First-principles data

r²SCAN run on LaHfZn17 (space group R3m, no. 160) finished: La 5d partial density of states at the Fermi level per eV per La atom = 0.56, La 4f partial density of states at the Fermi level per eV per La atom = 0.066, Hf 5d partial density of states at the Fermi level per eV per Hf atom = 0.65, Zn 3d partial density of states at the Fermi level per eV per Zn atom = 0.005
GGA-PBEsol run on ScVFe2 (space group P4/mmm) (remark: doubtful) finished: average Fermi velocity = 1.916 10⁵ m/s
r²SCAN run on Mn4FeGa5 (space group P4/mmm, no. 123) finished: shear modulus μ = 67 GPa, E-modulus = 166 GPa
r²SCAN run on CmZnPO (space group R-3m, no. 166) finished: electric field gradient V_zz at Zn = 2.86 ×10²¹ V/m², η of the EFG at Zn = 0.01, modulus of the zinc nuclear quadrupole coupling e²Qq/h = 8.43 MHz, frequency of the uppermost Zn NQR line = 2.53 MHz, electric field gradient V_zz at P = 0.133 ×10²¹ V/m², η of the EFG at P = 0.30
HSE run on Sr3In2P4 (space group Pnnm, no. 58), hydrogen interstitial finished: (+/-) transition level above the valence band = 1.05 eV, (+/-) transition level below the conduction band = 0.28 eV
r²SCAN run on Fe3NiP2 (space group Pmc21, no. 26) finished: V/N = 10.9 Å³ per atom
r²SCAN run on NbO(PO4) (space group Cc, no. 9) finished: optical permittivity ε_opt = 3.68, frequency of the softest optical mode at the Brillouin-zone center = 90 cm-1, highest optical phonon frequency for q → 0 including the nonanalytic term = 1229 cm-1, average frequency ω_avg of the polar lattice vibrations = 300 cm-1
r²SCAN run on Sc2Fe3Ga4 (space group Fmmm) finished: computed E_g = 0.00 eV